With r2SCAN, we obtain for CrMgN2 [P63/mmc, #194] (at 600 kelvin) a phonon frequency below which 50% of the heat is carried for a grain size of 100 nm of 235 cm-1 and a phonon frequency below which 90% of the heat is carried for a grain size of 100 nm of 430 cm-1.

Calculations on Fe2MnNi2Pd [P4mm, #99] with r2SCAN yield a polycrystalline shear wave velocity of 2.827 km/s and a Debye temperature from elastic constants of 406.9 K.

With r2SCAN + spin-orbit coupling, we obtain for F8HfKNa2 [P2/m, #10] an anisotropy constant K of 0.014 MJ/m³ and a MAE of 0.0082 meV per magnetic atom.

Calculations on Mn_Mg in CuInMgTe3 [Cm, #8] (Δμ at the growth limit of lowest defect ΔHf) with r2SCAN+rVV10 with HSE06 band edges yield a formation energy in the -1 charge state with the Fermi level at the valence band maximum of 1.77 eV.

Calculations on the tetragonal AlInP2(100) [zincblende (110)]/α-SrTa2O6(001) interface, coincidence cell 4 with r2SCAN+rVV10 with HSE06 band edges yield an Ev(AlInP2) - Ev(SrTa2O6) of 3.32 eV and an Ec(AlInP2) - Ec(SrTa2O6) of 0.701 eV.

With r2SCAN, we obtain for Ni5VZn2 [I4/mmm, #139] a V 3d electron count per atom (filled states) of 3.9, a vanadium 3d band centre (filled states only, Fermi level at zero) of -2.62 eV, a Ni 3d electron count per atom (filled states) of 8.9, a nickel 3d band centre (filled states only, Fermi level at zero) of -2.01 eV, a Zn 3d electron count per atom (filled states) of 10 and a zinc 3d band centre (filled states only, Fermi level at zero) of -7.46 eV.

With r2SCAN, we obtain for Ca4Ga5Sc [P4/mmm, #123] an unscreened plasma frequency of 5.06 eV, an rms Fermi velocity ⟨v_F²⟩^(1/2) of 7.32 ×10⁵ m/s, an interconnect figure of merit ρλ of 14.9 ×10⁻¹⁶ Ω m², a smallest principal plasma frequency of 3.95 eV, a maximum plasma energy ħω_p of 5.53 eV and a ρλ product along the best axis of 13.0 ×10⁻¹⁶ Ω m².

With r2SCAN, we obtain for the (210) surface of rocksalt NY [Fm-3m, #225] (outermost layer NY, subsurface NY, from the bulk band edges) a surface ionisation energy of 3.36 eV.

Calculations on Ge2Re4Si5 [P-4c2, #116] with HSE06 yield a theoretical smallest valence-to-conduction band separation at the same k-point of 1.22 eV.

With r2SCAN, we obtain for CaPb2SnTe4 [P2/m] (+2.4% uniaxial strain along [001], other dimensions held) a lowest optical-branch frequency at the BZ center (negative for an imaginary mode) of -37.70 cm-1.

Calculations on K2LiNiBr6 [R-3m] with r2SCAN+U+rVV10 yield a N(EF) of 0.28 per eV per atom.

With the bands' velocities (r2SCAN, with PBEsol's spin-orbit correction), we obtain for Os3ScTi2 [P4/mmm, #123] (spin-orbit: if heavy) a plasma frequency ωp (r²SCAN, with any spin-orbit correction) of 4.99 eV.